Computed values

K$_2$PaSb$_2$Se$_6$ (space group C2/m, no. 12) was studied in r²SCAN+rVV10, where its magnetic moment equals 0.0 μB per atom.

Hf$_3$MnFe$_2$ (space group P4/mmm, no. 123) was studied in r2SCAN, where its magnetic moment equals 0.0 μB per atom.

Within LDA, an isolated sheet of VSn$_2$S$_4$Se$_2$ (space group C2/m, no. 12) (thickness 1 layer) is found to have a magnetic moment of 0.1 μB per atom.

Within r2SCAN, Li2GdAlNb20O32 (space group P1) (remark: the magnetic order is undecided) is found to have a magnetic moment of 0.1 μB per atom.

Within PBE0, lutetium borate (space group Imma, no. 74) is found to have a magnetic moment of 0.0 μB per atom.

GaTeCl (space group Pnnm, no. 58) was studied in optB86b-vdW, where its magnetic moment equals 0.0 μB per atom.

Within HSE06, the (101) surface of FeIn2Se4 (space group I-42m) (10.3 Å film) is found to have a magnetic moment of 0.6 μB per atom.

Zn2OSe (space group P41212) was studied in r²SCAN+rVV10, where its magnetic moment equals 0.0 μB per atom.

Within HSE12, Cr$_2$OTeBr$_2$ (space group Pmmn, no. 59) (under 1 GPa pressure) is found to have a magnetic moment of 1.1 μB per atom.

Co$_5$GaAs (space group P4/mmm, no. 123) was studied in rVV10, where its magnetic moment equals 0.7 μB per atom.

Within r2SCAN, Sc7N (space group R-3m) (remark: the magnetic order is undecided) is found to have a magnetic moment of 0.0 μB per atom.

K$_2$Al(IO$_3$)$_6$ (space group R$\bar{3}$, no. 148) was studied in r2SCAN, where its magnetic moment equals 0.0 μB per atom.

Within r2SCAN, Ti6FeS2 (space group P-62m) is found to have a magnetic moment of 0.0 μB per atom.

Within optB88-vdW, VFePdNi (space group P2/m, no. 10) is found to have a magnetic moment of 0.6 μB per atom.

Mn4S8Y (space group R-3m, No. 166) was studied in r2SCAN, where its magnetic moment equals 0.4 μB per atom.

Within r2SCAN, MgVOsIr (space group F$\bar{4}$3m, no. 216) is found to have a magnetic moment of 0.0 μB per atom.

Within r²SCAN+rVV10, CrTe$_{16}$S$_7$O$_{56}$ (space group Pm, no. 6) is found to have a magnetic moment of 0.0 μB per atom.

Within r2SCAN, FeZn$_5$ (space group Cm, no. 8) is found to have a magnetic moment of 0.4 μB per atom.

Within r2SCAN, CaNiGa (space group P6$_3$/mmc, no. 194) is found to have a magnetic moment of 0.0 μB per atom.

rutile-type iridium oxide was studied in BEEF-vdW, where its magnetic moment equals 0.0 μB per atom.

Within r²SCAN+rVV10, Fe$_4$Ag$_5$ (space group I4/mmm, no. 139) (same cell size and shape as Fe$_4$Pt$_5$) is found to have a magnetic moment of 1.2 μB per atom.

Within r²SCAN+rVV10, Cu$_2$MgSiSe$_3$S (space group Cm, no. 8) is found to have a magnetic moment of 0.0 μB per atom.

Within r2SCAN, TaMnFeGa (space group F-43m) is found to have a magnetic moment of 1.2 μB per atom.

chromium sulfide chloride (space group R3m, no. 160) was studied in r²SCAN+rVV10, where its magnetic moment equals 1.0 μB per atom.

Within r²SCAN+rVV10, Bi$_4$Te$_3$S$_3$ (space group R3m, no. 160) is found to have a magnetic moment of 0.0 μB per atom.

Within r²SCAN+U+rVV10, MnInF3 (space group P-1) is found to have a magnetic moment of 0.0 μB per atom.

Within revPBE, Li$_3$NiCoMnO$_6$ (space group C2, no. 5) (remark: in its own antiferromagnetic order) is found to have a magnetic moment of 0.0 μB per atom.

Within r2SCAN, ScPt$_3$B (space group P4mm, no. 99) is found to have a magnetic moment of 0.0 μB per atom.

NiCo2AsO6 (space group R3) was studied in r²SCAN+U, where its magnetic moment equals 0.0 μB per atom.

Ta(CN2)N (space group P-6m2) was studied in r²SCAN+rVV10, where its magnetic moment equals 0.0 μB per atom.

tungsten trioxide (space group P$\bar{3}$, no. 147) was studied in HSE06, where its magnetic moment equals 0.0 μB per atom.

Within r2SCAN, Sc4Pb2C (space group I4/mmm) is found to have a magnetic moment of 0.0 μB per atom.